Simulation summary

formula & space group & case & method & result \\
\hline
CdBeTe₂ & Cm & hole-type charge carriers & r2SCAN + SOC & thermopower S with 1e+18 carriers/cm³ at 600 K 502 μV/K; thermopower S with 1e+19 carriers/cm³ at 600 K 309 μV/K; thermopower S with 1e+20 carriers/cm³ at 600 K 153 μV/K; thermopower S with 1e+21 carriers/cm³ at 600 K 63 μV/K \\
Zn₂PdO₄ & Imma & hole-type charge carriers & HSE06 + SOC & thermopower S with 1e+18 carriers/cm³ at 600 K 664 μV/K; thermopower S with 1e+19 carriers/cm³ at 600 K 466 μV/K; thermopower S with 1e+20 carriers/cm³ at 600 K 272 μV/K; thermopower S with 1e+21 carriers/cm³ at 600 K 113 μV/K \\
pyrite-type MgSe₂ & - & hole-type charge carriers & r2SCAN + SOC & thermopower S with 1e+18 carriers/cm³ at 600 K 708 μV/K; thermopower S with 1e+19 carriers/cm³ at 600 K 510 μV/K; thermopower S with 1e+20 carriers/cm³ at 600 K 313 μV/K; thermopower S with 1e+21 carriers/cm³ at 600 K 124 μV/K \\
InS & Pnnm & n-type carriers & HSE06 + SOC & thermopower S with 1e+18 carriers/cm³ at 600 K -528 μV/K; thermopower S with 1e+19 carriers/cm³ at 600 K -332 μV/K; thermopower S with 1e+20 carriers/cm³ at 600 K -152 μV/K \\